{"compound": "Bi2FeAlO6", "space_group": "P4/mmm", "method": "LAK", "remark": "doubtful; another spin order may be lower", "net magnetic moment [μB/formula unit]": 4.79}
{"compound": "Mg3Rh13", "space_group": "Amm2", "method": "r2SCAN meta-GGA", "magnetic moment [μB per formula unit]": 4.56}